Simulation summary

1. Ti4NSe5 (C2/m): r2SCAN volume of the conventional unit cell (Z = 2) 366.6 Å³
2. SrPdCuGe2 (I-4m2): PBEsol unit cell volume 187.7 Å³, number of formula units Z 2, volume per atom 18.77 Å³
3. AlIn3PAs3 (Amm2): PBE unit cell volume 434.8 Å³, number of formula units Z 2
4. monoclinic HfO2 (P21/c): PBEsol volume of the unit cell 136.4 Å³, number of atoms in the cell 12, volume per atom 11.36 Å³